First-principles data

crystal & space group & case & theory & remark & result \\
\hline
barium germanate & P6̄2m, #189 & - & r²SCAN & signs depend on the cell's orientation & piezoelectric coefficient e11 0.08 C/m2 \\
LuMn2Sb2 & P-3m1 & - & PBEsol & - & min. optical phonon freq. at Γ (imag. as negative) 80.25 cm⁻¹ \\
LaMg₂In intermetallic & P4/mmm, #123 & - & r²SCAN & - & imaginary part of the dielectric constant due to interband transitions at 0.5 eV 61; imaginary part of the dielectric constant due to interband transitions at 0.75 eV 36; imaginary part of the dielectric constant due to interband transitions at 1 eV 26; imaginary part of the dielectric constant due to interband transitions at 1.25 eV 21; imaginary part of the dielectric constant due to interband transitions at 1.5 eV 22; imaginary part of the dielectric constant due to interband transitions at 2 eV 20 \\
Sr₂PtPd intermetallic & Fm3̄m, #225 & - & PBEsol & - & electronic density of states near the Fermi level (within about 0.2 eV) 0.150 states/eV per atom; arithmetic mean of the Voigt and Reuss shear moduli 24.73 GPa; Hill-averaged Young's modulus 64.99 GPa; C11 87.00 GPa; C12 43.75 GPa; C44 27.05 GPa \\
indium telluride (In₃Te₄) & R3̄m, #166 & -0.75% uniaxial strain parallel to [11̄00] & BEEF-vdW & - & electronic density of states near the Fermi level (within about 0.2 eV) 0.242 states/eV per atom; strain energy per atom 0.235 meV atom⁻¹; stress along the uniaxial loading direction (positive for tension) -0.352 GPa \\
Rh₃Sn intermetallic & I4/mmm, #139 & - & r²SCAN & - & electronic density of states near the Fermi level (within about 0.2 eV) 1.279 states/eV per atom; average Fermi velocity 2.136 10⁵ m/s \\
manganese nitride (Mn₃N) & P6₃22, #182 & - & r2SCAN+DMFT at 600 K with a fixed double counting, paramagnetic & - & Eg (DMFT, paramagnetic) 0.0 eV; DMFT instantaneous local magnetic moment 3.185 μB; long-lived local magnetic moment (DMFT) 2.77 μB \\
KGeVTe3 & P21/m & - & r2SCAN+rVV10 & - & absolute value of eQV_zz/h at the germanium nucleus 34.5 MHz; highest Ge NQR frequency 5.74 MHz; electric field gradient Vzz at V 3.00 ×10²¹ V/m²; vanadium electric field gradient (EFG) asymmetry parameter 0.56; absolute value of eQV_zz/h at the vanadium nucleus 3.78 MHz; highest V NQR frequency 0.783 MHz \\
AlCdGaS₂SeTe & P1, #1 & lattice parameters set to MgGaAlSeS₂Te values & PBEsol & - & min. optical phonon freq. at Γ (imag. as negative) 58.06 cm⁻¹; mean electronic dielectric constant ε∞ 7.120; static refractive index n(0) averaged over directions 2.668 \\
lanthanum copper antimonide (LaCuSb₂) & P4/nmm, #129 & neutral Cu vacancy, under copper-rich conditions & r2SCAN+rVV10 & - & unrelaxed defect formation energy 0.46 eV; total moment difference (final − initial) 0.0 μB \\
Y(CN2)F & P21/m & Zr on Y's site, in equilibrium with the phases into which the crystal would decompose & r2SCAN with HSE06 band edges & - & E_f(q = +1, EF = E_VBM) -0.38 eV; E_f(q = 0, EF = E_VBM) 2.88 eV; E_f(q = -1, EF = E_VBM) 7.29 eV \\
Al₂Cu₂S₃Se & C2, #5 & S vacancy, Wyck. 4c, x/a = 0.25, y/b = 0.27, z/c = 0.74 & r2SCAN with HSE06 band edges & further charges may be stable & zero-phonon line for hole capture in charge state -1 2.08 eV; lattice relaxation energy for hole capture by the -1 charge state 0.28 eV; average vibrational quantum for hole capture by a center of charge -1 29 meV; lower limit of the Huang-Rhys parameter for hole capture at q = -1 9.7; classical barrier for nonradiative hole capture in charge state -1 2.89 eV; PL peak position for radiative hole capture by the -1 charge state 1.80 eV \\
InTeS2 & R-3m & - & r2SCAN+rVV10 & - & unscreened Drude plasma frequency ħω_p 3.60 eV; minimum principal-axis bare plasma energy ħω_p,min 1.83 eV; energy of the lowest-lying plasmon 17.01 eV; interband absorption edge 0.73 eV; solar absorptance αs (opaque) 57 %; visible transmittance T_vis at a film thickness of 10 nm 54 % \\
TiAgCu₄ intermetallic & F4̄3m, #216 & - & r2SCAN+rVV10 & - & mean atomic volume 13.1 A^3/atom \\
NaAlO2 & P41212 & at 600 K & r²SCAN & - & force from third-order IFCs as % of that from second-order IFCs at classical thermal displacements 23; four-phonon percentage of the total scattering rate of heat-carrying phonons 24; percentage contribution of tunneling to thermal conductivity 34 \\
magnesium hafnium nitride (Mg₆Hf₉N₁₆) & I4̄2m, #121 & - & HSE06 & - & magnetic moment 0.00 μ_B/atom \\
FeCo2Pb & Fm-3m & - & PBEsol+DMFT & - & maximum dynamically screened moment of a d shell in the paramagnetic state 2.680 μB; highest instantaneous on-site magnetic moment of the d electrons 2.832 μB \\
ZrPtZn2 & Cmcm & - & HISS & - & calculated bandgap energy 0.00 eV \\
rubidium manganese bromide (Rb₂MnBr₄) & Fmmm, #69 & - & revTPSS & - & highest spin magnetic moment among all atomic sites 4.346 μB \\
Ti₃AlN(100) (Pm3̄m) on top of ScF₃(100) (Pm3̄m) & - & - & r2SCAN+rVV10 with HSE06 band edges & this method failed a lab check: a barrier's change between two metals on one substrate & electron Schottky barrier 2.28 eV; hole Schottky barrier 6.51 eV \\
Ge₂SiSn & P3m1, #156 & +1% (0001) biaxial strain & PBEsol & - & electronic density of states near the Fermi level (within about 0.2 eV) 0.103 states/eV per atom; strain energy per atom 1.999 meV atom⁻¹; average in-plane normal stress (+ tensile, − compressive) 1.413 GPa \\
nickel chromium sulfide (NiCr₅S₈) & P2/m, #10 & for T = 600 K & r²SCAN & metallic, and in good metals electrons carry most of the heat; the lattice part leaves out scattering by electrons, so may be too high & lattice component of thermal conductivity (κl) 2.6 W m-1 K-1; phonon thermal conductivity of the isotopically pure crystal 2.6 W m-1 K-1; κ_lat (grain size 100 nm) 2.1 W m-1 K-1; lattice thermal diffusivity αL 1.1 mm²/s; CV/V 2.41 MJ/(m³ K); anharmonic phonon linewidth as a percentage of phonon frequency (weighted by heat capacity) 3.4 \\
scandium platinum silicide (Sc₃PtSi₃) & C2/m, #12 & - & r²SCAN & - & absorption cross section per unit volume of a small sphere in water from 400 to 700 nm 14 μm²/μm³; absorption cross section per unit volume of a small sphere in water from 700 to 1350 nm 7.0 μm²/μm³ \\
Sc₅Ir₆In intermetallic & Immm, #71 & - & r²SCAN & - & hyperbolic bandwidth 0.00 eV; mean interband ε″ (800–2500 nm) 67 \\
CsCl-type LaIn & Pm-3m & - & r²SCAN & - & electrical resistivity at 300 K 46.0 μΩ cm \\
barium thulium oxide (Ba₃Tm₄O₉) & R32, #155 & - & r²SCAN & - & modulus of elasticity in shear 58.2 GPa; Young's modulus E 150 GPa; Poisson's ratio 0.29; D_calc 7.85 g/cm³; bulk modulus 118 GPa; universal anisotropy index A^U 0.35 \\
gallium(III) nitride & - & holes & r2SCAN+SOC & - & Seebeck coefficient at 300 K and a carrier concentration of 1e+18 cm⁻³ 620 μV/K; Seebeck coefficient at 300 K and a carrier concentration of 1e+19 cm⁻³ 422 μV/K; Seebeck coefficient at 300 K and a carrier concentration of 1e+20 cm⁻³ 232 μV/K; Seebeck coefficient at 300 K and a carrier concentration of 1e+21 cm⁻³ 81 μV/K \\
amorphous germanium-sulfur (26 at.% Ge and 74 at.% S) & - & - & r2SCAN+rVV10 & a learned potential made the glass; this method failed its lab check; its conductivities tend to be low & Allen–Feldman κ at 100 K 0.147 W m-1 K-1; Allen–Feldman κ at 150 K 0.165 W m-1 K-1; Allen–Feldman κ at 200 K 0.175 W m-1 K-1; Allen–Feldman κ at 250 K 0.180 W m-1 K-1; Allen–Feldman κ at 400 K 0.188 W m-1 K-1; Allen–Feldman κ at 500 K 0.190 W m-1 K-1 \\
Ca8N4S & F-43m & - & r²SCAN & - & energy separation between the two highest valence bands 1.23 eV \\
Cs₂Mg(SCN)₄·2H₂O & C2/c, #15 & - & r2SCAN+rVV10 & - & energy above the ground-state hull 99 meV atom⁻¹; cohesive energy 4.52 eV per atom; D_calc 2.58 g/cm³ \\
Ca3Al3Sn2SbO14 & P321 & - & r²SCAN & doubtful & directionally averaged hole effective mass (harmonic mean) 2.862 m_0 \\
Y2Pd3 & Cmce & - & r²SCAN & - & electronic density of states at the Fermi level N(EF) 0.49 per eV per atom \\